First-principles data

DFT (r2SCAN) predicts that B2 GdRh has a net moment of 3.48 μB/atom. As measured, GdRh (phase not stated) has a saturation moment per atom of 3.3 μB (4.2 K).

DFT (r2SCAN) gives Co$_2$NiPt (No. 123) a net moment of 1.28 μB/atom.

r2SCAN+rVV10 gives natroxalate (sodium oxalate) a net moment of 0.00 μB/atom.

DFT (r2SCAN) gives MnAl$_{12}$ (No. 204) a net moment of 0.00 μB/atom.

DFT (r2SCAN) predicts that Mg2ZnAl3 (P63/mmc) has a net moment of 0.00 μB/atom.

r2SCAN+U predicts that RbBiMnF6 (P312) has a net moment of 0.56 μB/atom.

DFT (r2SCAN) gives La$_5$AgZn$_2$ (No. 72) a net moment of 0.00 μB/atom.

DFT (r2SCAN) predicts that Au$_2$Ta$_{21}$C$_7$S$_{28}$ (No. 146) has a net moment of 0.00 μB/atom.

DFT (r2SCAN) gives V$_3$Ni$_4$P$_4$ (No. 6) a net moment of 0.28 μB/atom.

r2SCAN+rVV10 gives Ti3Sn2O10 (Cmm2) a net moment of 0.00 μB/atom.

r2SCAN+U predicts that RbCeSi$_2$O$_6$ (No. 15) has a net moment of 0.10 μB/atom.

DFT (r2SCAN) gives Ag$_2$BeGeO$_4$ (No. 7) a net moment of 0.00 μB/atom.

DFT (r2SCAN) gives Zr$_2$FeRh (No. 123) a net moment of 0.00 μB/atom.

r2SCAN+rVV10 predicts that YAsO$_3$ (No. 14) has a net moment of 0.00 μB/atom.

r2SCAN+U gives Mg$_4$W$_2$O$_9$ (No. 15) (remark: the magnetic order is undecided) a net moment of 0.13 μB/atom.

DFT (r2SCAN) gives scandium trialuminide (No. 194) a net moment of 0.00 μB/atom.

WC gives Sr2LaRuO6 (P-1) a net moment of 0.30 μB/atom.

DFT (r2SCAN) predicts that Ba$_2$YBiO$_6$ (No. 12) has a net moment of 0.00 μB/atom.

r2SCAN+rVV10 predicts that Na$_2$Pb$_3$PuS$_6$ (No. 12) has a net moment of 0.00 μB/atom.

r2SCAN+U gives CaFeScO$_4$ (No. 26) a net moment of 0.00 μB/atom.

DFT (r2SCAN) gives Pt3PdFe4 (P4mm) a net moment of 1.74 μB/atom.

DFT (r2SCAN) predicts that LaNiHf$_2$N$_4$ (No. 63) has a net moment of 0.12 μB/atom.

DFT (r2SCAN) gives Sr$_2$AuNpS$_5$ (No. 36) a net moment of 0.00 μB/atom.

DFT (r2SCAN) predicts that AuScS$_2$ (No. 166) has a net moment of 0.00 μB/atom.

r2SCAN+U+rVV10 gives Tl$_3$TiBr$_6$ (No. 14) a net moment of 0.10 μB/atom.

DFT (r2SCAN) gives Ni$_3$Au (No. 139) a net moment of 0.51 μB/atom. Measurements on Ni0.75Au0.25 (alloy, Fm-3m) find a saturation moment per atom of 0.32 μB (quenched solid solution, from saturation magnetisation extrapolated to 0 K).

HSEsol predicts that lutetium (No. 194) has a net moment of 0.62 μB/atom.

r2SCAN+U gives Li$_3$BiMnO$_6$ (No. 5) a net moment of 0.00 μB/atom.

PBE+U gives spinel cadmium chromite a net moment of 0.86 μB/atom.

r2SCAN+U predicts that Li2AgVCl6 (R3) has a net moment of 0.20 μB/atom.

DFT (r2SCAN) gives Ta6MnCo9Si2 (P-3m1) a net moment of 0.03 μB/atom.

r2SCAN+rVV10 gives CdZn$_2$BeTe$_4$ (No. 115) a net moment of 0.00 μB/atom.